First-principles data

1. Cd4SSeTe2 in I-42m, No. 121: TASK electron effective mass 0.15 m_e
2. Sn2NaIBr4 in C2/m, No. 12: r2SCAN+rVV10 electron effective mass 0.55 m_e
3. LiAcPH in P4/nmm: DFT (r2SCAN) electron effective mass 0.35 m_e
4. K3SbN3O9F3 in Cmc2_1, No. 36: DFT (r2SCAN) electron effective mass 8.60 m_e
5. Ni2GeO6 in C2/m, No. 12: rVV10 electron effective mass 1.30 m_e
6. CaPbMgO4 in Imma: DFT (r2SCAN) electron effective mass 0.38 m_e
7. MnLi2O2F in P-1, No. 2: r2SCAN+U electron effective mass 2.90 m_e
8. Bi2AgSbS5 in Cmc2_1, No. 36: r2SCAN+rVV10 electron effective mass 0.30 m_e